Computed values

| formula | space group | method | remark | result |
|---|---|---|---|---|
| orthorhombic PbZnOF<sub>2</sub> | Cmcm | r²SCAN+rVV10 | - | unit cell volume (20 atoms) 273.6 Å³; volume per atom 13.68 Å³ |
| hexagonal LiSr<sub>2</sub>Sn<sub>3</sub> | P6/mmm | r²SCAN+rVV10 | - | unit cell volume (12 atoms) 362.0 Å³ |
| triclinic Li<sub>3</sub>V<sub>2</sub>O<sub>5</sub> | P-1 | r2SCAN | - | unit cell volume 169.0 Å³; number of formula units Z 2; volume per atom 8.450 Å³ |
| monoclinic In<sub>2</sub>GaAlN<sub>4</sub> | Cm | GFN1-xTB (tight binding) | - | conventional cell volume 236.7 Å³; number of atoms in the cell 16; volume per atom 14.79 Å³ |
| K2La2Si3O10 | I4/mmm | PBEsol | - | volume of the conventional unit cell 388.1 Å³; number of atoms in the cell 34; volume per atom 11.42 Å³ |
| LuFeC2 | Amm2 | PBE | - | unit-cell volume 93.02 Å³; number of formula units Z 2 |
| tetragonal CrNbO<sub>4</sub> | I4<sub>1</sub>md | r2SCAN | - | unit cell volume 260.6 Å³; number of formula units Z 4 |
| hexagonal AlMoN<sub>2</sub> | P6<sub>3</sub>/mmc | AM05 | - | unit-cell volume 74.56 Å³; number of atoms in the cell 8 |
| Cs4PtAs2 | R-3m | r²SCAN+rVV10 | - | cell volume V (hexagonal axes) 911.4 Å³; number of atoms in the cell 21 |
| orthorhombic Mn<sub>15</sub>Co | Cmmm | SevenNet-0 (machine-learned potential) | doubtful | volume of the unit cell (Z = 2) 346.9 Å³ |
| tetragonal Al<sub>2</sub>PAs | I-42d | MS-PBEl | - | unit cell volume (16 atoms) 352.7 Å³ |
| rhombohedral LaGaSe<sub>2</sub> | R-3m | HSE06 | - | cell volume (hexagonal axes, Z = 3) 356.7 Å³ |
| monoclinic Co<sub>3</sub>(P<sub>2</sub>O<sub>7</sub>)<sub>2</sub> | P2<sub>1</sub>/c | r²SCAN+U | - | unit-cell volume 481.3 Å³; number of atoms in the cell 42; volume per atom 11.46 Å³ |
| rhombohedral Na<sub>4</sub>Sc<sub>3</sub>VSe<sub>8</sub> | R-3m | r2SCAN | - | conventional cell volume (hexagonal axes, Z = 3) 1079 Å³ |
| hessite (Ag<sub>2</sub>Te) | - | r2SCAN | - | cell volume V 276.6 Å³; number of formula units Z 4 |
| Cs2CuCdCl6 | I4/mmm | r²SCAN+rVV10 | - | cell volume (Z = 2) 536.0 Å³; volume per atom 26.80 Å³ |
| rhombohedral InGaSbAs | R3m | MACE-MPA-0 (machine-learned potential) | - | cell volume V (hexagonal axes) 362.2 Å³; number of formula units Z 3 |
| 3C-SiC | F-43m | PBE | - | cell volume V 84.53 Å³; number of formula units Z 4; volume per atom 10.57 Å³ |
| TlThF5 | P21/c | r2SCAN | - | volume of the unit cell (Z = 4) 461.4 Å³; volume per atom 16.48 Å³ |
| tetragonal TiGeO<sub>4</sub> | I-4 | r2SCAN | - | conventional cell volume 246.0 Å³; number of atoms in the cell 12 |
| orthorhombic LuCrSn | Pnma | PBE | - | cell volume 268.4 Å³; number of formula units Z 4 |
| tetragonal Pd<sub>4</sub>Ge | P-42<sub>1</sub>c | r2SCAN | - | unit cell volume 153.9 Å³; number of atoms in the cell 10 |
| monoclinic ZrPtS<sub>2</sub>Se<sub>2</sub> | C2/m | r²SCAN+rVV10 | - | conventional cell volume (12 atoms) 274.4 Å³ |
| Ca3Sb2S4Te2 | R-3m | optB88-vdW | - | volume of the unit cell (hexagonal axes) 874.6 Å³; number of atoms in the cell 33 |
| NH4IO4 | I41/a | HSE06+D3 | - | unit cell volume (Z = 4) 444.4 Å³; volume per atom 11.11 Å³ |
| tetragonal TlAgI<sub>2</sub> | I4/mcm | PBE | - | conventional cell volume (Z = 4) 569.9 Å³; volume per atom 35.62 Å³ |
| MnSb2FeO6 | R3 | PBE | - | unit cell volume (hexagonal axes, 30 atoms) 394.3 Å³ |
| YTi6Cl16 | P-3m1 | r²SCAN+rVV10 | - | volume of the unit cell (23 atoms) 499.1 Å³ |
| trigonal Li<sub>4</sub>Ga<sub>4</sub>SSe<sub>7</sub> | P3m1 | PBE+D3(BJ) | - | unit cell volume 316.7 Å³; number of formula units Z 1; volume per atom 19.79 Å³ |
| trigonal Mg<sub>2</sub>CdSb<sub>2</sub> | P-3m1 | r²SCAN+rVV10 | - | cell volume 132.8 Å³; number of formula units Z 1 |
| Ag2HgGeSeS3 | Cm | r²SCAN+rVV10 | - | unit cell volume (16 atoms) 373.6 Å³ |
| monoclinic La<sub>3</sub>P<sub>2</sub> | C2/m | MACE-MPA-0 (machine-learned potential) | - | unit-cell volume 321.0 Å³; number of atoms in the cell 10 |